cubic Zr-Ta-Al compound ZrTaAl4 (space group F-43m, no. 216) / SCAN / unit cell volume (24 atoms): 393.3 Å³
orthorhombic NaBH4 (sodium tetrahydroborate) (space group Cmcm, no. 63) / DFT-LDA / unit-cell volume (24 atoms): 214.8 Å³
trigonal Mg2Al2S2Se3 (space group P-3m1, no. 164) / rVV10 / volume of the conventional unit cell (Z = 1): 204.0 Å³
tetragonal NaMg2NSe (space group P4/mmm, no. 123) / r2SCANh / unit cell volume (5 atoms): 79.65 Å³
tetragonal ordered NdIn0.5Ga0.5 (space group P4/mmm, no. 123) / r2SCAN meta-GGA / volume of the conventional unit cell (4 atoms): 111.7 Å³
calcite-type indium orthoborate (space group R-3c, no. 167) / r2SCAN meta-GGA / volume of the unit cell (hexagonal axes): 316.0 Å³ / number of formula units Z: 6 / volume per atom: 10.53 Å³
hexagonal silver lanthanum oxide (AgLaO2) (space group P6_3/mmc, no. 194) / HSE06 hybrid DFT / unit cell volume (Z = 2): 129.7 Å³
orthorhombic TeS7Cl2 (space group Pnma, no. 62) / r2SCAN+rVV10 / unit cell volume: 1052 Å³ / number of formula units Z: 4 / volume per atom: 26.31 Å³
monoclinic ordered CaOBr0.25Cl0.75 (space group Cm, no. 8) / r2SCAN+D3(BJ) / unit cell volume (24 atoms): 475.6 Å³ / volume per atom: 19.82 Å³
monoclinic TiTaVCo3Sn2Bi (space group Cm, no. 8) / DFT (PBEsol) / unit cell volume: 302.6 Å³ / number of atoms in the cell: 18
hexagonal diamond silicon (space group P6_3/mmc, no. 194) / SevenNet-l3i5 (machine-learned potential) / unit-cell volume: 81.71 Å³ / number of atoms in the cell: 4
InNiF6 (space group R-3) / MACE-MPA-0 (machine-learned potential) / unit cell volume (hexagonal axes, 24 atoms): 340.6 Å³
monoclinic C5H4N2Se2 (space group P2_1/m, no. 11) / r2SCAN+D3(BJ) / cell volume (Z = 2): 306.5 Å³
K2RuSbO6 (space group P4/mmm) / r2SCAN meta-GGA / conventional cell volume: 121.0 Å³ / number of formula units Z: 1
cubic barium fluoride / r2SCAN+D3 / cell volume V: 235.7 Å³ / number of atoms in the cell: 12
Sr4Al2Ge2S3 (space group P-3m1) / r2SCAN+rVV10 / cell volume V: 277.4 Å³ / number of formula units Z: 1 / volume per atom: 25.22 Å³
orthorhombic SnSi4Ge2C3 (space group Imm2, no. 44) / PET-OMAD-S (machine-learned potential) / cell volume (20 atoms): 298.3 Å³
Pd2ZrPb3 (space group Fmm2) / HSE06 hybrid DFT / cell volume: 531.8 Å³ / number of atoms in the cell: 24
monoclinic YLuSi2O7 (space group C2/m, no. 12) / PET-OMat-S (machine-learned potential) / cell volume (44 atoms): 571.8 Å³
monoclinic KSeS7 (space group Cm, no. 8) / vdW-DF2 / unit cell volume: 533.5 Å³ / number of formula units Z: 2 / volume per atom: 29.64 Å³
trigonal Ga2Al2NAs3 (space group P3m1, no. 156) / GFN1-xTB (tight binding) / unit cell volume (8 atoms): 161.1 Å³ / volume per atom: 20.13 Å³
rhombohedral KTaF6 (potassium hexafluorotantalate) (space group R-3, no. 148) / r2SCAN meta-GGA / unit-cell volume (hexagonal axes, Z = 3): 565.4 Å³
TaMoS3Se (space group P3m1) / DFT-LDA / volume of the conventional unit cell: 108.9 Å³ / number of atoms in the cell: 6
BAl4P4As (space group R3m) / PET-OMat-S (machine-learned potential) / unit-cell volume (hexagonal axes): 587.0 Å³ / number of formula units Z: 3
orthorhombic hafnium iridium silicide (HfIrSi) (space group Pnma, no. 62) / r2SCAN meta-GGA / unit cell volume (Z = 4): 188.2 Å³
tetragonal CdAt2 (space group P4_2/nmc, no. 137) / DFT-LDA / cell volume V (Z = 2): 249.3 Å³ / volume per atom: 41.56 Å³
tetragonal lithium vanadium gold hydride (Li2V8Au3H7) (space group I4mm, no. 107) / r2SCAN meta-GGA / unit cell volume: 392.8 Å³ / number of atoms in the cell: 40 / volume per atom: 9.820 Å³
monoclinic ordered Hf0.5Zr0.5STe (space group P2/m, no. 10) / MACE-MPA-0+D3(BJ) (machine-learned potential) / unit cell volume (6 atoms): 153.3 Å³
cubic Y-Rh-Ir-In compound YRhIrIn (space group F-43m, no. 216) / r2SCAN meta-GGA / unit-cell volume: 289.4 Å³ / number of formula units Z: 4
α-boric oxide / DFT (PBEsol) / conventional cell volume (15 atoms): 136.7 Å³
rhombohedral Ba-Zn-Ga compound Ba4Zn2Ga (space group R-3m, no. 166) / r2SCAN meta-GGA / unit cell volume (hexagonal axes, 21 atoms): 820.7 Å³ / volume per atom: 39.08 Å³
diamond (carbon) / DFT-LDA / volume of the conventional unit cell: 44.14 Å³ / number of atoms in the cell: 8 / volume per atom: 5.518 Å³